Computed values

[RPBE] YBeScO4 (Pnma), compare: mixture: RPBE equilibrium volume = 12.14 Å³/atom, energy of formation E_f at the RPBE level = -3.143 eV atom⁻¹
[RPBE] K2Be5C3N8 (Pmm2), compare: mixture: RPBE equilibrium volume = 14.75 Å³/atom, energy of formation E_f at the RPBE level = -0.548 eV atom⁻¹
[RPBE] BaBiAlS4 (P21/c), compare: mixture: RPBE equilibrium volume = 31.44 Å³/atom, energy of formation E_f at the RPBE level = -1.135 eV atom⁻¹